r²SCAN run on tetragonal InMoTi2 (#123) finished: cell volume = 69.56 Å³, number of formula units Z = 1, volume per atom = 17.39 Å³
PET-OMat-S (machine-learned potential) run on trigonal C3Ta2V (#164) finished: cell volume = 63.19 Å³, number of formula units Z = 1
WC run on BaZn2AgSi (I4mm) finished: cell volume = 209.4 Å³, number of formula units Z = 2
revPBE run on monoclinic F6K3Y finished: cell volume (Z = 2) = 416.2 Å³
HSEsol run on tetragonal CdHg2MgS4 (#121) finished: cell volume = 387.2 Å³, number of formula units Z = 2
MACE-MPA-0 (machine-learned potential) run on InGa6As3Sb4 (R3m) finished: cell volume (hexagonal axes, 42 atoms) = 1183 Å³, volume per atom = 28.17 Å³
r²SCAN run on AgHg2GaSe3S (Cm) finished: cell volume (16 atoms) = 419.7 Å³
HSE run on monoclinic AlGa3N3Sb (#8) finished: cell volume = 231.6 Å³, number of formula units Z = 2
r²SCAN run on orthorhombic BIrNi (#43) finished: cell volume = 534.2 Å³, number of formula units Z = 16
PET-OMat-S (machine-learned potential) run on trigonal AlBN2 (#156) finished: cell volume (Z = 1) = 33.44 Å³
GGA-PBEsol run on tetragonal CoMnPt (#107) finished: cell volume (Z = 2) = 75.56 Å³
PBEsol+D3 run on tetragonal FLiSrTe (#129) finished: cell volume = 168.0 Å³, number of formula units Z = 2